Simulation summary

* tetragonal potassium gallium hydride (I41/amd, #141): hybrid DFT (HSE06) total magnetic moment per formula unit 0.00 μB
* tetragonal ZnIrSbO6 (P42nm, #102): DFT (r2SCAN) net moment 0.00 μB per formula unit
* trigonal Y4ScGe3 (P-31m, #162): DFT (PBE) net moment per formula unit 0.00 μB
* antiperovskite tetramanganese nitride: DFT (PBEsol) total spin moment per formula unit 1.54 μB
* BiNbO4 (Cmc21): DFT (r2SCAN) magnetic moment per formula unit 0.00 μB
* tetragonal LiC2O2 (I4/m, #87): DFT (r2SCAN) net magnetic moment per formula unit 0.00 μB
* TaMnCrS6 (Cm): r2SCAN-L (remark: another spin order may be lower) total magnetic moment per formula unit 5.99 μB
* orthorhombic Si2Te (Cmcm, #63): optB86b-vdW magnetic moment per formula unit 0.00 μB
* hexagonal MnCoSn (P63/mmc, #194): DFT (r2SCAN) magnetic moment 4.54 μB per formula unit
* CsCl-type ZrRu: DFT (r2SCAN) magnetic moment 0.00 μB/formula unit
* tetragonal Mn5Ir4 (I4/mmm, #139): v2-sregTM (remark: not the ground state; doubtful) magnetic moment per formula unit 7.87 μB
* high-temperature lanthanum borate: DFT (r2SCAN) magnetic moment 0.00 μB per formula unit